Computed values

1. wurtzite ZnS, -0.8% biaxial strain in the (0001) plane: PBEsol lowest ω_opt(Γ) (< 0 if imaginary) 68.36 cm⁻¹, lattice thermal conductivity at 300 K, averaged over x, y and z 43.75 W/m·K, κL perpendicular to c at 300 K 43.22 W/m·K, lattice thermal conductivity parallel to c (300 K) 44.81 W/m·K, average lattice thermal conductivity of the isotopically pure crystal at 300 K 50.33 W/m·K; vs experiment: unstrained ZnS (F-43m): thermal conductivity = 27 W/(m K) (m-ZnS grade); unstrained ZnS (sphalerite, F-43m): thermal conductivity = 26.6 W/(m K) (single crystal, 273 K); unstrained ZnS (wurtzite, P63mc): thermal conductivity = 27 W/(m K) (in the basal plane)
2. Ta₂MoN₃ [P6̄m2]: LDA calculated energy gap 0.00 eV